r2SCAN+rVV10 gives trigonal Cu1 Mn1 P2 Zn1 (space group #156) a magnetic moment per formula unit of 4.16 μB.
DFT-r2SCAN gives V2ZnSn2 (space group P4/nmm) a magnetic moment per formula unit of 0.00 μB.
DFT-r2SCAN gives hexagonal B3 Ce2 Co7 (space group #191) a magnetic moment per formula unit of 3.89 μB.
DFT-r2SCAN predicts that trigonal Eu1 P2 Zn2 (space group #164) has a magnetic moment per formula unit of 7.0 μB.
r2SCAN+rVV10 gives monoclinic Te4 V3 (space group #12) (remark: the magnetic order is undecided) a magnetic moment per formula unit of 0.00 μB.
PBEsol+U gives monoclinic Ni1 O6 V2 (space group #12) (remark: other calculations of this phase find no net moment) a magnetic moment per formula unit of 2.00 μB.
r2SCAN+U+rVV10 predicts that triclinic F19 O5 V6 (space group #1) has a magnetic moment per formula unit of 0.00 μB.
DFT-r2SCAN gives TiVPd2Si2 (space group P21/m) a magnetic moment per formula unit of 0.00 μB.
optB86b-vdW predicts that cubic Cr1 Pt2 Sn1 (space group #225) (remark: not the ground state) has a magnetic moment per formula unit of 3.59 μB.
DFT-r2SCAN predicts that cubic Mg1 N4 Ti3 (space group #221) has a magnetic moment per formula unit of 0.00 μB.
DFT-r2SCAN predicts that trigonal Ce1 Li3 Sb2 (space group #164) has a magnetic moment per formula unit of 0.00 μB.
MS-B86bl predicts that HgFeC4N4S4 (space group I-4) (remark: other calculations of this phase find no net moment) has a magnetic moment per formula unit of 4.00 μB.